Calculated properties

## orthorhombic F4 Fe2 O3 Zr1 (Pmna)
GGA-PBE results
total magnetic moment: 0.00 μB/formula unit

## hexagonal Bi1 Ni2 Te1 (P-6m2)
r2SCAN+rVV10 results
total magnetic moment: 0.00 μB/formula unit

## orthorhombic Fe1 Si2 Ta1 (Immm)
r²SCAN results
total magnetic moment: 0.00 μB/formula unit

## orthorhombic Am1 Fe1 O3 (Pnma)
r2SCAN+U results
total magnetic moment: 6.0 μB/formula unit

## wolframite-type MgWO4 (P2/c)
HSE results
total magnetic moment: 0.00 μB/formula unit

## Cs2BeMnCl6 (Fm-3m)
r2SCAN+rVV10 results
total magnetic moment: 0.00 μB/formula unit

## Lu2Ti3O7S2 (Pbcm)
HSE results
total magnetic moment: 0.00 μB/formula unit

## tetragonal Co2 Fe3 Mn1 Pd2 (P4mm)
GGA-PBE results
remark: another spin order may be lower
total magnetic moment: 16.36 μB/formula unit